Q: What does r²SCAN+rVV10 give for Ba5SrSb4 [C2/m]?
A: The second-order elastic constant C$_{46}$ is 0.3 GPa.

Q: What does r2SCAN give for orthorhombic Al$_{5}$P$_{3}$Se$_{3}$ [No. 25]?
A: The second-order elastic constant C$_{11}$ is 132 GPa, the second-order elastic constant C$_{12}$ is 16.7 GPa, the second-order elastic constant C$_{13}$ is 42.7 GPa, the second-order elastic constant C$_{22}$ is 121 GPa, the second-order elastic constant C$_{23}$ is 40.6 GPa and the second-order elastic constant C$_{33}$ is 92.8 GPa.

Task: estimate the r²SCAN+rVV10 result for C4H8CdO6 [P21/c].
Answer: second-order elastic constant C$_{46}$ 2.1 GPa

Task: estimate the r2SCAN result for orthorhombic HoGa [No. 63].
Answer: second-order elastic constant C$_{44}$ 47.0 GPa, second-order elastic constant C$_{55}$ 77.2 GPa and second-order elastic constant C$_{66}$ 45.2 GPa

Q: What does r2SCAN give for orthorhombic (O$_{2}$)Zn$_{2}$F$_{5}$ [No. 65]?
A: The second-order elastic constant C$_{44}$ is 22.4 GPa, the second-order elastic constant C$_{55}$ is 25.2 GPa and the second-order elastic constant C$_{66}$ is 19.7 GPa.

Q: What does r²SCAN+rVV10 and r²SCAN give for monoclinic TeSe$_{5}$ [No. 5]?
A: The second-order elastic constant C$_{44}$ is 25.0 GPa, the second-order elastic constant C$_{55}$ is 23.7 GPa, the second-order elastic constant C$_{66}$ is 8.8 GPa, the second-order elastic constant C$_{15}$ is 7.5 GPa, the second-order elastic constant C$_{25}$ is -8.6 GPa and the second-order elastic constant C$_{35}$ is 0.9 GPa.

Task: estimate the r2SCAN result for tetragonal Fe$_{3}$B$_{2}$ [No. 127].
Answer: second-order elastic constant C$_{11}$ 456 GPa, second-order elastic constant C$_{12}$ 123 GPa, second-order elastic constant C$_{13}$ 152 GPa, second-order elastic constant C$_{33}$ 347 GPa, second-order elastic constant C$_{44}$ 191 GPa and second-order elastic constant C$_{66}$ 151 GPa

Q: What does r2SCAN give for trigonal ScMgB [No. 164]?
A: The second-order elastic constant C$_{11}$ is 213 GPa, the second-order elastic constant C$_{12}$ is 30.6 GPa, the second-order elastic constant C$_{13}$ is 22.0 GPa, the second-order elastic constant C$_{33}$ is 134 GPa, the second-order elastic constant C$_{44}$ is 36.0 GPa and the second-order elastic constant C$_{14}$ is -18.6 GPa.

Q: What does r2SCAN give for SmRh2 [Fd-3m]?
A: The second-order elastic constant C$_{11}$ is 219 GPa, the second-order elastic constant C$_{12}$ is 132 GPa and the second-order elastic constant C$_{44}$ is 74.1 GPa.

Task: estimate the r2SCAN result for orthorhombic YFe$_{2}$Ga [No. 51].
Answer: second-order elastic constant C$_{11}$ 167 GPa, second-order elastic constant C$_{12}$ 57.5 GPa, second-order elastic constant C$_{13}$ 40.0 GPa, second-order elastic constant C$_{22}$ 178 GPa, second-order elastic constant C$_{23}$ 54.6 GPa and second-order elastic constant C$_{33}$ 156 GPa

Q: What does r²SCAN+rVV10 give for triclinic C$_{10}$H$_{8}$F$_{2}$O$_{2}$ [No. 2]?
A: The second-order elastic constant C$_{24}$ is 0.8 GPa, the second-order elastic constant C$_{25}$ is -1.3 GPa, the second-order elastic constant C$_{26}$ is 0.3 GPa, the second-order elastic constant C$_{34}$ is -3.4 GPa, the second-order elastic constant C$_{35}$ is -3.4 GPa and the second-order elastic constant C$_{36}$ is 3.3 GPa.

Q: What does r²SCAN+rVV10 give for tetragonal Ba$_{2}$Zr$_{6}$BCl$_{17}$ [No. 87]?
A: The second-order elastic constant C$_{11}$ is 46.4 GPa, the second-order elastic constant C$_{12}$ is 9.6 GPa, the second-order elastic constant C$_{13}$ is 11.8 GPa, the second-order elastic constant C$_{33}$ is 75.1 GPa, the second-order elastic constant C$_{44}$ is 15.4 GPa and the second-order elastic constant C$_{66}$ is 14.3 GPa.

Q: What does r2SCAN give for orthorhombic NaB(OH)$_{4}$ [No. 19]?
A: The second-order elastic constant C$_{11}$ is 48.5 GPa, the second-order elastic constant C$_{12}$ is 24.0 GPa, the second-order elastic constant C$_{13}$ is 25.9 GPa, the second-order elastic constant C$_{22}$ is 57.7 GPa, the second-order elastic constant C$_{23}$ is 30.4 GPa and the second-order elastic constant C$_{33}$ is 91.7 GPa.

Q: What does r2SCAN give for monoclinic Hf$_{7}$As$_{4}$ [No. 12]?
A: The second-order elastic constant C$_{44}$ is 108 GPa, the second-order elastic constant C$_{55}$ is 83.7 GPa, the second-order elastic constant C$_{66}$ is 102 GPa, the second-order elastic constant C$_{15}$ is -0.8 GPa, the second-order elastic constant C$_{25}$ is 4.9 GPa and the second-order elastic constant C$_{35}$ is -2.5 GPa.

Q: What does r2SCAN give for Sr8Rh3TaO16 [I-4]?
A: The second-order elastic constant C$_{11}$ is 216 GPa, the second-order elastic constant C$_{12}$ is 106 GPa, the second-order elastic constant C$_{13}$ is 97.9 GPa, the second-order elastic constant C$_{33}$ is 205 GPa, the second-order elastic constant C$_{44}$ is 53.5 GPa and the second-order elastic constant C$_{66}$ is 101 GPa.

Task: estimate the r²SCAN+rVV10 result for triclinic C$_{10}$H$_{14}$Cl$_{2}$CoN$_{2}$O$_{2}$ [No. 2].
Answer: second-order elastic constant C$_{45}$ 0.4 GPa, second-order elastic constant C$_{46}$ -1.1 GPa and second-order elastic constant C$_{56}$ 1.0 GPa

Q: What does r2SCAN give for Sc4AlN3 [P63/mmc]?
A: The second-order elastic constant C$_{11}$ is 311 GPa, the second-order elastic constant C$_{12}$ is 80.2 GPa, the second-order elastic constant C$_{13}$ is 60.2 GPa, the second-order elastic constant C$_{33}$ is 300 GPa and the second-order elastic constant C$_{44}$ is 102 GPa.

Q: What does r2SCAN give for hexagonal Sm$_{3}$NiAlS$_{7}$ [No. 173]?
A: The second-order elastic constant C$_{11}$ is 112 GPa, the second-order elastic constant C$_{12}$ is 34.9 GPa, the second-order elastic constant C$_{13}$ is 50.8 GPa, the second-order elastic constant C$_{33}$ is 101 GPa and the second-order elastic constant C$_{44}$ is 39.1 GPa.

Task: estimate the r2SCAN result for monoclinic Cu$_{5}$Au$_{6}$Ga [No. 10].
Answer: second-order elastic constant C$_{11}$ 203 GPa, second-order elastic constant C$_{12}$ 149 GPa, second-order elastic constant C$_{13}$ 99.3 GPa, second-order elastic constant C$_{22}$ 177 GPa, second-order elastic constant C$_{23}$ 140 GPa and second-order elastic constant C$_{33}$ 214 GPa

Task: estimate the r2SCAN result for Y2Pd2Si [C2/c].
Answer: second-order elastic constant C$_{44}$ 47.6 GPa, second-order elastic constant C$_{55}$ 37.7 GPa, second-order elastic constant C$_{66}$ 46.4 GPa, second-order elastic constant C$_{15}$ -17.5 GPa, second-order elastic constant C$_{25}$ 14.1 GPa and second-order elastic constant C$_{35}$ -4.3 GPa

Task: estimate the r²SCAN+rVV10 result for YZrSe3 [C2].
Answer: second-order elastic constant C$_{46}$ 11.5 GPa

Q: What does r²SCAN+U give for triclinic V$_{2}$Si$_{2}$O$_{7}$ [No. 2]?
A: The second-order elastic constant C$_{45}$ is -15.2 GPa, the second-order elastic constant C$_{46}$ is -5.5 GPa and the second-order elastic constant C$_{56}$ is -7.3 GPa.

Q: What does r2SCAN give for monoclinic TaW [No. 8]?
A: The second-order elastic constant C$_{11}$ is 371 GPa, the second-order elastic constant C$_{12}$ is 180 GPa, the second-order elastic constant C$_{13}$ is 201 GPa, the second-order elastic constant C$_{22}$ is 396 GPa, the second-order elastic constant C$_{23}$ is 193 GPa and the second-order elastic constant C$_{33}$ is 374 GPa.

Task: estimate the r²SCAN+rVV10 result for monoclinic AgSbSe$_{2}$ [No. 15].
Answer: second-order elastic constant C$_{11}$ 69.6 GPa, second-order elastic constant C$_{12}$ 31.1 GPa, second-order elastic constant C$_{13}$ 32.3 GPa, second-order elastic constant C$_{22}$ 39.8 GPa, second-order elastic constant C$_{23}$ 11.5 GPa and second-order elastic constant C$_{33}$ 73.7 GPa

Q: What does r2SCAN give for orthorhombic Y$_{6}$Rh$_{2}$In [No. 71]?
A: The second-order elastic constant C$_{11}$ is 109 GPa, the second-order elastic constant C$_{12}$ is 40.5 GPa, the second-order elastic constant C$_{13}$ is 47.1 GPa, the second-order elastic constant C$_{22}$ is 96.5 GPa, the second-order elastic constant C$_{23}$ is 46.0 GPa and the second-order elastic constant C$_{33}$ is 118 GPa.

Task: estimate the r²SCAN+rVV10 result for monoclinic Ba$_{2}$InBiO [No. 11].
Answer: second-order elastic constant C$_{11}$ 57.0 GPa, second-order elastic constant C$_{12}$ 16.9 GPa, second-order elastic constant C$_{13}$ 19.3 GPa, second-order elastic constant C$_{22}$ 72.0 GPa, second-order elastic constant C$_{23}$ 33.4 GPa and second-order elastic constant C$_{33}$ 48.5 GPa

Q: What does r²SCAN+rVV10 and r²SCAN give for santite (KB$_{5}$O$_{6}$(OH)$_{4}$·2H$_{2}$O)?
A: The second-order elastic constant C$_{44}$ is 10.3 GPa, the second-order elastic constant C$_{55}$ is 4.9 GPa and the second-order elastic constant C$_{66}$ is 7.6 GPa.

Q: What does r²SCAN+rVV10 give for monoclinic C$_{12}$H$_{6}$Li$_{2}$O$_{4}$ [No. 14]?
A: The second-order elastic constant C$_{44}$ is 18.2 GPa, the second-order elastic constant C$_{55}$ is 15.5 GPa, the second-order elastic constant C$_{66}$ is 23.5 GPa, the second-order elastic constant C$_{15}$ is -37.0 GPa, the second-order elastic constant C$_{25}$ is -5.3 GPa and the second-order elastic constant C$_{35}$ is -8.7 GPa.

Task: estimate the r2SCAN result for tetragonal CoGaSn$_{2}$Te [No. 123].
Answer: second-order elastic constant C$_{11}$ 133 GPa, second-order elastic constant C$_{12}$ 56.1 GPa, second-order elastic constant C$_{13}$ 39.3 GPa, second-order elastic constant C$_{33}$ 141 GPa, second-order elastic constant C$_{44}$ 35.5 GPa and second-order elastic constant C$_{66}$ 39.4 GPa

Task: estimate the r2SCAN result for La2BiRhO6 [P21/c].
Answer: second-order elastic constant C$_{44}$ 50.5 GPa, second-order elastic constant C$_{55}$ 31.7 GPa, second-order elastic constant C$_{66}$ 78.6 GPa, second-order elastic constant C$_{15}$ -2.4 GPa, second-order elastic constant C$_{25}$ 11.7 GPa and second-order elastic constant C$_{35}$ -3.0 GPa

Q: What does r2SCAN give for monoclinic BaLa(BO$_{3}$)$_{2}$ [No. 15]?
A: The second-order elastic constant C$_{11}$ is 96.1 GPa, the second-order elastic constant C$_{12}$ is 82.9 GPa, the second-order elastic constant C$_{13}$ is 51.9 GPa, the second-order elastic constant C$_{22}$ is 123 GPa, the second-order elastic constant C$_{23}$ is 30.8 GPa and the second-order elastic constant C$_{33}$ is 121 GPa.

Q: What does r2SCAN give for orthorhombic W$_{5}$Mo [No. 65]?
A: The second-order elastic constant C$_{44}$ is 175 GPa, the second-order elastic constant C$_{55}$ is 144 GPa and the second-order elastic constant C$_{66}$ is 144 GPa.